Calculated properties

CdSnSb2 (I-42d), (110) face, CdSnSb2 termination above CdSnSb2 / r²SCAN+rVV10 / change in distance of the outermost Cd atoms from the slab midplane on relaxation: -0.58 Å / change in distance of the outermost Sn atoms from the slab midplane on relaxation: -0.56 Å